First-principles data

r²SCAN run on trigonal RuSr2BaSb2O6 (space group P3m1), +2% (0001) biaxial strain finished: average volume per atom = 16.4 Å3/atom
r²SCAN+rVV10 with independent particles and HSE06's gap, at 589 nm run on trigonal SnGa2S3 (space group P3m1) finished: birefringence at 589 nm (if below the direct band gap) = 0.164, refractive index n at 589 nm (below the direct band gap) = 2.79
r²SCAN+rVV10 run on P63/mmc Sm(0001) on I4/m Zr5Te4(110) finished: ideal work of separation (W_sep) = 1.74 J/m², shortest interatomic distance across the interface = 3.03 Å, contact potential = -0.25 eV
PBE+D3 run on Tb4GaSbS9 (space group Aea2) finished: E_form = -1.66 eV per atom
r²SCAN+rVV10 run on monoclinic BiInBa2As (space group P2_1/m) finished: mean Bader atomic volume of barium = 31.7 Å³, mean Bader atomic volume of indium = 32.8 Å³, mean Bader atomic volume of bismuth = 55.5 Å³, mean Bader atomic volume of arsenic = 40.7 Å³
r²SCAN+U+rVV10 run on hexagonal CsMnBr3 (cesium manganese bromide) (space group P6_3/mmc), temperature: 300 K finished: median speed of the phonons responsible for heat conduction along the easiest heat-flow direction = 1.7 km s⁻¹, median relaxation time of heat-carrying phonons along the highest-κ direction = 2.1 ps
r²SCAN+rVV10 run on triclinic PaTlRb2I8 (space group P-1) finished: main component V_zz of the EFG tensor at Pa = 9.12 ×10²¹ V/m², EFG asymmetry parameter η at the Pa site = 0.36
DFT-LDA run on MoPtSi (space group Pnma) finished: DOS within ~0.4 eV of E_F = 0.658 states/eV per atom
r²SCAN run on cubic Hf3N4 (hafnium(IV) nitride) (space group Fd-3m) finished: Frohlich constant for electrons = 0.853, binding energy of the electron polaron = 62 meV, conduction-band polaron mass = 0.39 mₑ, hole–LO-phonon Fröhlich coupling α_h = 1.31, binding energy of the hole polaron = 97 meV, m_pol (holes) = 0.94 mₑ
r²SCAN+rVV10 run on orthorhombic KAl2(PO4)2F·4H2O (space group Pba2) finished: r.m.s. amplitude of vibration of oxygen parallel to the a axis at 298 K = 0.095 Å, rms vibrational amplitude of O in the b direction at 298 K = 0.103 Å, u_rms,∥c(O, 298 K) = 0.096 Å, r.m.s. amplitude of vibration of fluorine parallel to the a axis at 298 K = 0.090 Å, rms vibrational amplitude of F in the b direction at 298 K = 0.096 Å, u_rms,∥c(F, 298 K) = 0.091 Å
PET-MAD-S 1.6 (machine-learned potential) run on tetragonal Pd4Sr2As3Sb (space group P-4m2) finished: second-order elastic constant C44 = 32.34 GPa, Poisson's ratio (Hill) = 0.359, longitudinal acoustic velocity (polycrystalline average) = 4.089 km s⁻¹, shear sound speed (polycrystalline) = 1.919 km s⁻¹, Θ_D (elastic) = 234.2 K
r²SCAN run on CaAu2Zn6 (space group P4/mmm) finished: E_form = -0.29 eV per atom
optPBE-vdW run on Sc2ZrAl6 (space group P6/mmm) finished: DOS within ~0.4 eV of E_F = 0.388 states/eV per atom
r²SCAN run on tetragonal Ni7MnAs2Te2 (space group I4/mmm) finished: theoretical E_g^SOC = 0.00 eV
r²SCAN+rVV10 run on C2H2F5N3S (space group P21/c) finished: main component V_zz of the EFG tensor at S = -9.44 ×10²¹ V/m², EFG asymmetry parameter η at the S site = 0.01, size of the S NMR quadrupolar coupling C_Q = 15.8 MHz, S NQR frequency ν_NQR (highest line) = 7.92 MHz
HSE06 + spin-orbit coupling run on Si1−xGex (x = 0.75)/Si1−xSnx (x = 0.125) heterostructure, pseudomorphic on Si0.25Ge0.75(001) finished: theoretical bandgap of Si0.25Ge0.75 = 0.925 eV